Calculated properties

| compound | space group | theory | N_4d(E<sub>F</sub>) of Zr in states/(eV·Zr atom) | N_5d(E<sub>F</sub>) of Au in states/(eV·Au atom) |
|---|---|---|---|---|
| Au<sub>5</sub>Zr<sub>3</sub> | P4/mmm | DFT (r2SCAN) | 0.94 | 0.083 |